Computed values

TaNb2Ga (No. 131) | r²SCAN | total magnetization: 0.00 μB per formula unit
Cu2FeInSe4 (No. 121) | r2SCAN+rVV10 | total magnetization: 0.00 μB per formula unit
UGeV2O10 (C2/c) | r²SCAN | total magnetization: 0.00 μB per formula unit
ZnAlSbTe (No. 9) | r2SCAN+rVV10 | total magnetization: 0.00 μB per formula unit
CoCu3 (No. 65) | HSE (remark: another spin order may be lower) | total magnetization: 2.11 μB per formula unit
IrCo7 (No. 166) | GGA-PBEsol (remark: another spin order may be lower) | total magnetization: 11.56 μB per formula unit
SrEuTh2P4 (No. 119) | r²SCAN (remark: the magnetic order is undecided) | total magnetization: 0.00 μB per formula unit
AuCr2GaO4 (No. 12) | GGA-PBE (remark: not the ground state) | total magnetization: 5.80 μB per formula unit